PBE gives Nb5Si2B in Ima2 a unit cell volume (Z = 4) of 488.3 Å³.
r²SCAN+rVV10 gives Li2 Pb2 S3 in C2/m a unit cell volume (14 atoms) of 312.4 Å³ and a volume per atom of 22.32 Å³.
PBE gives VOs3 in Pm-3m a unit cell volume (Z = 1) of 56.44 Å³ and a volume per atom of 14.11 Å³.
LDA predicts that Ti6C5N in C2/m has a unit cell volume (Z = 2) of 229.5 Å³.